Formula	Space group	Method	Remark	Result
monoclinic RbBeCmF$_6$	P2$_1$/m, monoclinic	r2SCAN	-	Be quadrupolar coupling constant C$_Q$ (absolute value) 0.076 MHz; highest pure quadrupole resonance frequency of beryllium 0.043 MHz
VPd2 on CdTe(001)	-	r2SCAN with HSE06 band edges	this method failed its lab check	barrier height Φ$_{Bn}$ 0.37 eV; barrier height Φ$_{Bp}$ 0.87 eV